Simulation summary

r2SCAN predicts that the Eu-Mg-Ag compound EuMgAg₅ [I4̄m2] has a bulk resistivity times mean free path along the axis where the product is largest of 16.6 ×10⁻¹⁶ Ω m² and a transport spin polarization of -24 %.
r2SCAN+U predicts that the barium scandium molybdenum oxide Ba₂ScMoO₆ [I4/mmm] has an elastic stiffness C11 of 287 GPa, an elastic stiffness C12 of 93.6 GPa, an elastic stiffness C13 of 90.0 GPa, an elastic stiffness C33 of 304 GPa, an elastic stiffness C44 of 75.1 GPa and an elastic stiffness C66 of 100 GPa.